Computed values

[r²SCAN+SOC] Zn10PtPd (C2/m): unit cell volume = 333.7 Å³, number of atoms in the cell = 24, volume per atom = 13.90 Å³
[rigid-ion Morse (force field)] SnTi2GeO8 (P-1): unit cell volume = 126.5 Å³, number of atoms in the cell = 12
[PET-OMat-S (machine-learned potential)] AgCdAlTe3 (Cm): unit cell volume (Z = 2) = 397.3 Å³, volume per atom = 33.11 Å³
[r²SCAN] ZnZr3N (Pm-3m): unit cell volume = 87.20 Å³, number of formula units Z = 1
[DFT-LDA] Se5Te (C2): unit cell volume = 295.5 Å³, number of formula units Z = 2
[Stillinger-Weber (force field)] Hg4CdSe5 (I-4m2): unit cell volume (20 atoms) = 561.1 Å³
[r²SCAN+rVV10] cubic GeTe (Fm-3m): unit cell volume = 209.4 Å³, number of atoms in the cell = 8
[r²SCAN] TiCaS3 (Pm-3m): unit cell volume = 105.8 Å³, number of atoms in the cell = 5